Compound  Space group  Method  Result
Fr2AuCl5  #107  r2SCAN+rVV10  shortest Au–Cl distance 2.32 Å; shortest Fr–Cl distance 3.60 Å
C21H14IN  #2  r2SCAN+rVV10  shortest C–H distance 1.08 Å; shortest C–N distance 1.16 Å; smallest carbon–carbon separation d_min 1.37 Å; shortest C–I distance 2.09 Å
Zn2PaBr8  #12  r2SCAN+rVV10  shortest Zn–Br distance 2.40 Å; shortest Pa–Br distance 2.71 Å
La3Sb2Te  #71  r2SCAN+rVV10  shortest La–Sb distance 3.22 Å; shortest La–Te distance 3.25 Å
BaAu2Si2  #70  r²SCAN  shortest Au–Si distance 2.47 Å; shortest Ba–Au distance 3.46 Å
EuPdPb2  #63  r²SCAN  shortest Pd–Pb distance 2.87 Å; shortest Eu–Pd distance 3.17 Å
BiO(IO3) (bismuth oxyiodate)  #29  r2SCAN+rVV10  shortest I–O distance 1.83 Å; shortest Bi–O distance 2.27 Å
IrZn2  #123  r²SCAN  shortest Ir–Zn distance 2.54 Å
Mn9S8  #225  r²SCAN  shortest Mn–S distance 2.33 Å
SrNiCuIn  #160  r²SCAN  shortest Ni–In distance 2.56 Å; shortest Cu–In distance 2.60 Å; shortest Sr–Ni distance 2.92 Å
Cs2ZrTe3  Cmcm  r2SCAN+rVV10  shortest Zr–Te distance 2.70 Å; shortest Cs–Te distance 3.79 Å
LiCa2LaSe4  P2/m  r2SCAN+rVV10  shortest Li–Se distance 2.89 Å; shortest Ca–Se distance 2.91 Å; shortest La–Se distance 2.95 Å
InAl3(BO3)4  #155  r²SCAN  shortest B–O distance 1.36 Å; shortest Al–O distance 1.88 Å; shortest In–O distance 2.26 Å
Y2Sc4Te9  P-3c1  r2SCAN+rVV10  shortest Sc–Te distance 2.90 Å; shortest Y–Te distance 3.02 Å
YBiFe2O6  R3  r2SCAN+U  shortest Fe–O distance 1.95 Å; shortest Y–O distance 2.28 Å; shortest Bi–O distance 2.35 Å
YPd5Ga7  Imm2  r²SCAN  smallest gallium–gallium separation d_min 2.48 Å; shortest Pd–Ga distance 2.49 Å; shortest Y–Ga distance 2.94 Å
MnPt6Zn5  #65  r²SCAN  shortest Pt–Zn distance 2.65 Å; shortest Mn–Pt distance 2.69 Å
IrTeSe2  P1  r²SCAN  smallest selenium–selenium separation d_min 2.43 Å; shortest Ir–Se distance 2.48 Å; shortest Te–Se distance 2.59 Å
AgPdSbS3  P212121  r²SCAN  shortest Pd–S distance 2.34 Å; shortest Sb–S distance 2.48 Å; shortest Ag–S distance 2.52 Å
MgCoSi2O6  #15  r2SCAN+U  shortest Si–O distance 1.59 Å; shortest Mg–O distance 2.00 Å; shortest Co–O distance 2.07 Å
rhombohedral neodymium aluminate  -  r²SCAN  shortest Al–O distance 1.90 Å; shortest Nd–O distance 2.41 Å
Mg3(TeO3)2Br2  #12  r2SCAN+rVV10  shortest Te–O distance 1.86 Å; shortest Mg–O distance 1.99 Å; shortest Mg–Br distance 2.67 Å
Ti6PtSb2  #189  r²SCAN  shortest Ti–Pt distance 2.55 Å; shortest Ti–Sb distance 2.79 Å
TiNbPt6  P4/mmm  r²SCAN  smallest platinum–platinum separation d_min 2.78 Å; shortest Ti–Pt distance 2.78 Å; shortest Nb–Pt distance 2.79 Å
La5SiTe4  #87  r2SCAN+rVV10  shortest La–Si distance 3.01 Å; shortest La–Te distance 3.22 Å
Fr5Rb3H8  #166  r2SCAN+rVV10  shortest Rb–H distance 3.03 Å; shortest Fr–H distance 3.12 Å
EuLuS2  #166  r²SCAN  shortest Lu–S distance 2.71 Å; shortest Eu–S distance 2.89 Å
Na3NpO4  Fmmm  r2SCAN+U  shortest Np–O distance 1.97 Å; shortest Na–O distance 2.37 Å
Ca2MnIr4Ga3  #115  r²SCAN  shortest Ir–Ga distance 2.46 Å; shortest Mn–Ir distance 2.50 Å; shortest Ca–Ga distance 3.19 Å
TlAlS2  #15  r2SCAN+rVV10  shortest Al–S distance 2.25 Å; shortest Tl–S distance 3.26 Å
Mg2Co5B4  #69  r²SCAN  shortest Co–B distance 1.93 Å; shortest Mg–B distance 2.68 Å
LiAgTiF6  #163  r²SCAN  shortest Ti–F distance 1.88 Å; shortest Li–F distance 2.01 Å; shortest Ag–F distance 2.45 Å